Simulation summary

r²SCAN+D3(BJ) run on Mg₂Ag₂Ga₂Se₃S₃ [P1] finished: cell volume V = 278.6 Å³, number of formula units Z = 1, volume per atom = 23.22 Å³
r2SCAN run on KCoN [Pnma] finished: unit cell volume (12 atoms) = 276.1 Å³
r2SCAN run on LiAlCl₄ [P2₁/c] finished: unit cell volume = 591.1 Å³, number of formula units Z = 4, volume per atom = 24.63 Å³
r²SCAN+rVV10 run on GeI₃ [Pnma] finished: cell volume V = 1370 Å³, number of formula units Z = 8
PBEsol run on HfZr₂CN₂ [Imm2] finished: unit cell volume = 143.5 Å³, number of atoms in the cell = 12
r2SCAN run on SiN2 [Pa-3] finished: volume of the conventional unit cell = 87.48 Å³, number of atoms in the cell = 12
PBEsol run on CdSiN₂ [I-42d] finished: unit cell volume (16 atoms) = 187.2 Å³
r2SCAN run on Nb₃AsS₆ [P6₃/mcm] finished: unit cell volume (Z = 2) = 379.4 Å³
r2SCAN run on LuYS3 [Pnma] finished: cell volume V (Z = 4) = 419.8 Å³
r²SCAN+rVV10 run on Sr(OH)F·H2O [Pmc21] finished: unit cell volume (Z = 2) = 137.2 Å³, volume per atom = 9.800 Å³
r2SCAN run on Ta₂CrRh₉ [P-3m1] finished: conventional cell volume = 170.2 Å³, number of atoms in the cell = 12
PBE run on BaTaNbO₆ [P312] finished: unit-cell volume = 143.6 Å³, number of formula units Z = 1
MACE-MPA-0 (machine-learned potential) run on cubic BaZrO₃ [Pm-3m] finished: volume of the conventional unit cell = 77.11 Å³, number of atoms in the cell = 5
HSE06 run on Hg₄Mg₃Se₂Te₅ [R3m] finished: conventional cell volume (hexagonal axes, 42 atoms) = 1374 Å³
GAM run on RbKLi₂Se₂ [P4mm] finished: unit cell volume = 164.0 Å³, number of formula units Z = 1
MACE-MPA-0 (machine-learned potential) run on CoCu4In3 [P3m1] finished: cell volume V (8 atoms) = 136.6 Å³